First-principles data

Y2NiCu (Amm2) by r2SCAN -> density of electronic states at ε_F 0.62 per eV per atom
C-type Lu2Si2O7, substitutional arsenic on the silicon site (As_Si), at the chemical potential limit most favorable to the defect by r2SCAN with HSE06 band edges -> charge-state +1 formation energy (E_F at the VB maximum) -2.21 eV, charge-state 0 formation energy (E_F at the VB maximum) 1.95 eV, charge-state -1 formation energy (E_F at the VB maximum) 5.40 eV, charge-state -2 formation energy (E_F at the VB maximum) 11.89 eV, charge-state -3 formation energy (E_F at the VB maximum) 17.39 eV
MgZr2N3 (Pnma) by r2SCAN -> lightness in the CIE L*a*b* color space 47, redness (a*) 39, CIE 1976 b* coordinate 0.00, chroma in the CIE L*a*b* colour space 39
SrBiO(BO3) (P21/c) by HSE06 -> computed bandgap energy 4.7 eV
R-3m PtCoO2 (0001)/P63/mmc WSe2 (0001) by r2SCAN+rVV10 with HSE06 band edges (remark: this method failed a lab check: a barrier's change between two metals on one substrate) -> electron injection barrier 0.472 eV, hole injection barrier 0.944 eV
Fe2Mo2O9 (Cmc21) by r2SCAN+U, by a search for non-collinear orders -> M_tot (noncollinear) 0.00 μB per formula unit
La2NpPuN6 (P21/c) by r2SCAN -> energy above hull (E_hull) 13 meV atom⁻¹, cohesive energy 5.85 eV/atom, ρ 9.31 g/cm3, formation energy E_f calculated with spin–orbit coupling (SOC) -1.494 eV/atom
Ba2IrPtZn6 (Fm-3m) by r2SCAN -> mean Bader effective charge Q_B of Ba 1.30 e, mean Bader effective charge Q_B of Ir -1.42 e, mean Bader effective charge Q_B of Pt -1.46 e, mean Bader effective charge Q_B of Zn 0.05 e
Ni4AuGa (C2/m) by r2SCAN -> nickel 3d occupation number per atom 8.9, band center ε_3d − E_F of occupied Ni states -1.76 eV, gold 5d occupation number per atom 9.6, band center ε_5d − E_F of occupied Au states -5.53 eV, gallium 4s occupation number per atom 1.3, band center ε_4s − E_F of occupied Ga states -7.73 eV
BaLa2CrO5 (Immm) by HSE06 -> largest absolute integrated magnetization in any Cr atomic sphere 2.95 μ_B
La11Cu4Zn9 (Cmmm) by r2SCAN -> first-neighbor distance r(Zn–Zn) 2.84 Å, first-neighbor distance r(Cu–Zn) 2.86 Å, first-neighbor distance r(La–Cu) 2.96 Å, first-neighbor distance r(La–Zn) 3.22 Å
AgBi4S7 (Cm) by r2SCAN+rVV10 -> zz component of the Ag electric-field-gradient tensor in its principal axis system -4.71 ×10²¹ V/m², EFG asymmetry parameter η at the Ag site 0.22